crystal; space group; system; functional; remark; result
LiTa3O8; C2/c; -; r2SCAN; -; ω_LO,max 908 cm^-1
Ti3Nb3GeSi2; -; (10-10) surface slab, about 12 Å thick (on the ordered crystal's own axes), with Pt for the outermost Si; HSE06; -; calculated band gap E_g 0.00 eV
a-Zr0.36Hf0.33Si0.31O2; -; -; r2SCAN; a learned potential made the glass; static dielectric constant ε_0 13.933
Cu2AgZn8; No. 12; -; r2SCAN; metallic, and in good metals electrons carry most of the heat; "K/μ 3.01; longitudinal sound velocity v_L 4.36 km/s; v_t 2.09 km/s; Debye sound velocity v_D 2.35 km/s; Debye temperature θ_D 293 K; amorphous limit of the lattice thermal conductivity 0.83 W/mK"